Calculated properties

Task: estimate the rVV10 result for a sheet of ZrSSe in Pmn21 (5 layers).
Answer: cleavage energy 0.38 J/m^2

Q: What does rVV10 give for a nanosheet of 4H-AgI (4L)?
A: The cleavage energy is 0.31 J/m^2.

Task: estimate the HSE06+D3 result for a nanosheet of HgGaTeI in No. 156 (3L).
Answer: cleavage energy 0.19 J/m^2

Q: What does PET-OMat-S+D3(BJ) (machine-learned potential) give for a nanosheet of ordered HfS₁.₅Se₀.₅ in No. 6 (4L)?
A: The cleavage energy is 0.43 J/m^2.